crystal  space group  method  result
Sn2GeSiO8  Pmmm  MACE-MPA-0+D3(BJ) (machine-learned potential)  unit cell volume 125.9 Å³; number of atoms in the cell 12; volume per atom 10.49 Å³
rhombohedral Zr₅C₃Bi₂  R3̄m  DFT (r2SCAN)  unit cell volume (hexagonal axes) 528.6 Å³; number of atoms in the cell 30
orthorhombic Cu₇Na₅O₆  Immm  hybrid DFT (HSE06)  unit cell volume 1078 Å³; number of atoms in the cell 72
CdGa2Te4  P-42m  r2SCAN+rVV10  unit cell volume (Z = 1) 223.9 Å³